[r²SCAN+rVV10+SOC] orthorhombic Al2AsIn2N3 (Pmm2, No. 25): cell volume V = 121.8 Å³, number of formula units Z = 1
[PET-OMat-S (machine-learned potential)] tetragonal Al2Mo (P4/mmm, No. 123): cell volume V = 57.42 Å³, number of atoms in the cell = 3
[DFT (PBEsol)] orthorhombic F6Na2Th (Immm, No. 71): cell volume V = 259.8 Å³, number of formula units Z = 2
[r²SCAN+U] tetragonal AlGaO8V4 (I-4m2, No. 119): cell volume V = 287.8 Å³, number of atoms in the cell = 28, volume per atom = 10.28 Å³
[DFT (PBEsol)] monoclinic S3SbY (P21/m, No. 11): cell volume V = 222.9 Å³, number of atoms in the cell = 10, volume per atom = 22.29 Å³
[PET-OMat-S (machine-learned potential)] orthorhombic AlCuNi (Cmcm, No. 63): cell volume V = 143.7 Å³, number of atoms in the cell = 12
[PET-OMat-S (machine-learned potential)] orthorhombic NbSi4TaTi2 (Pmmm, No. 47): cell volume V = 123.6 Å³, number of formula units Z = 1, volume per atom = 15.45 Å³
[MACE-MPA-0 (machine-learned potential)] tetragonal Ag3Ni2Rh (P4/mmm, No. 123): cell volume V (Z = 1) = 89.52 Å³, volume per atom = 14.92 Å³
[r²SCAN+U+rVV10] W3Mo2Cl15 (C2/m): cell volume V = 1934 Å³, number of formula units Z = 4
[r2SCAN meta-GGA] rhombohedral I6K2SbTl (R3, No. 146): cell volume V (hexagonal axes, 30 atoms) = 1416 Å³
[PET-OMat-S (machine-learned potential)] monoclinic Mo7W (P2/m, No. 10): cell volume V (8 atoms) = 126.7 Å³
[Stillinger-Weber (force field)] rhombohedral CdHgTe2 (R3m, No. 160): cell volume V (hexagonal axes, 24 atoms) = 812.2 Å³, volume per atom = 33.84 Å³
[r2SCAN meta-GGA] rhombohedral AgInTe2 (R-3m, No. 166): cell volume V (hexagonal axes, 12 atoms) = 326.5 Å³, volume per atom = 27.21 Å³
[r2SCAN meta-GGA] trigonal C2Cs2Pt (P-3m1, No. 164): cell volume V = 146.8 Å³, number of formula units Z = 1
[SevenNet-l3i5 (machine-learned potential)] rhombohedral O3Y2 (R-3c, No. 167): cell volume V (hexagonal axes) = 448.9 Å³, number of atoms in the cell = 30, volume per atom = 14.96 Å³
[PET-OMat-S (machine-learned potential)] tetragonal CuHfPd (I4mm, No. 107): cell volume V = 96.84 Å³, number of formula units Z = 2
[N12] monoclinic B4Nb3Ta (Cm, No. 8): cell volume V = 180.7 Å³, number of atoms in the cell = 16
[DFT (PBEsol)] La2Au3Ga (Pmm2): cell volume V = 137.5 Å³, number of atoms in the cell = 6
[PET-OMat-S (machine-learned potential)] orthorhombic Mo5Ta3 (Amm2, No. 38): cell volume V (16 atoms) = 265.7 Å³
[DFT-LDA] monoclinic CdN6 (C2, No. 5): cell volume V (28 atoms) = 363.5 Å³, volume per atom = 12.98 Å³
[r2SCAN meta-GGA] trigonal BaCu2LaSi2 (P-3m1, No. 164): cell volume V = 140.1 Å³, number of formula units Z = 1
[PET-OMat-S (machine-learned potential)] trigonal Ge2PbV (P3m1, No. 156): cell volume V = 283.8 Å³, number of formula units Z = 3
[r2SCAN meta-GGA] Ti3MoRu3Co (P4mm) (remark: doubtful): cell volume V (8 atoms) = 113.7 Å³, volume per atom = 14.21 Å³
[PET-OMat-S (machine-learned potential)] monoclinic GeS2Se2Si (C2, No. 5): cell volume V = 320.1 Å³, number of formula units Z = 2, volume per atom = 26.68 Å³